First-principles data

Calculations on the Ru-Sn compound RuSn4 (No. 152) with PET-OMat-S (machine-learned potential) yield a cell volume V of 357.3 Å³ and a number of formula units Z of 3.
Calculations on Th5Ir2In4 (Pbam) with r2SCAN yield a unit-cell volume of 581.2 Å³ and a number of atoms in the cell of 22.
With PET-OMAD-S (machine-learned potential), we obtain for InGa4NAs4 (Cm) a unit-cell volume of 416.1 Å³ and a number of atoms in the cell of 20.
With PET-OMat-S (machine-learned potential), we obtain for the calcium tantalum niobium arsenide Ca4TaNbAs6 (No. 5) a cell volume V of 685.8 Å³ and a number of formula units Z of 2.
With r2SCAN+U, we obtain for the strontium yttrium titanium oxide SrYTi2O6 (No. 7) a conventional cell volume (20 atoms) of 236.4 Å³ and a volume per atom of 11.82 Å³.
Calculations on the Mn-Au compound MnAu2 (No. 71) with MACE-MPA-0 (machine-learned potential) yield a unit cell volume of 103.5 Å³ and a number of formula units Z of 2.
Calculations on cristobalite-type BPO4 (I-4) with r2SCAN yield a cell volume V of 126.3 Å³ and a number of atoms in the cell of 12.
Calculations on the Ta-Nb compound TaNb3 (No. 225) with optB88-vdW yield a volume of the conventional unit cell of 289.1 Å³, a number of formula units Z of 4 and a volume per atom of 18.07 Å³.
Calculations on NiAuSn8 (C222) with PBEsol yield a unit cell volume (20 atoms) of 469.7 Å³ and a volume per atom of 23.49 Å³.
With r2SCAN, we obtain for the sodium scandium uranium nitride Na3ScU2N6 (No. 12) a unit cell volume (Z = 2) of 335.8 Å³.
With PET-MAD-S 1.6 (machine-learned potential), we obtain for the Ru-Al compound Ru3Al5 (No. 35) a unit cell volume (Z = 2) of 224.6 Å³.
With r2SCAN, we obtain for the lanthanum thorium silicide La3Th3Si4 (No. 38) a cell volume V (20 atoms) of 533.8 Å³.
With PBEsol, we obtain for the Ni-In-Sn compound Ni6InSn2 (No. 12) a volume of the unit cell (18 atoms) of 246.3 Å³ and a volume per atom of 13.69 Å³.
Calculations on Ca2CuO3 (Immm) with PET-OMat-S (machine-learned potential) yield a unit cell volume of 153.5 Å³ and a number of formula units Z of 2.
With PBEsol, we obtain for the lanthanum tin tantalum oxide LaSnTaO6 (No. 150) a conventional cell volume (Z = 3) of 364.5 Å³ and a volume per atom of 13.50 Å³.
Calculations on LiSc2TaO6 (R3) with PBEsol yield a unit cell volume (hexagonal axes) of 341.9 Å³, a number of formula units Z of 3 and a volume per atom of 11.40 Å³.